crystal & symmetry & functional & result \\
\hline
Na2BiVO6 & R3 & MACE-MPA-0 (machine-learned potential) & unit cell volume (hexagonal axes, 30 atoms) 373.7 Å³ \\
orthorhombic Cd2HgSTe2 & Imm2, orthorhombic & PET-MAD-S 1.6 (machine-learned potential) & unit cell volume (12 atoms) 382.6 Å³; volume per atom 31.88 Å³ \\
tetragonal Al2PSb & P-4m2, tetragonal & PBEsol+D3(BJ) & unit cell volume 95.37 Å³; number of formula units Z 1 \\
orthorhombic CdHg2Te5Zn2 & Imm2, orthorhombic & PET-OMAD-S+D3(BJ) (machine-learned potential) & unit cell volume 612.1 Å³; number of formula units Z 2 \\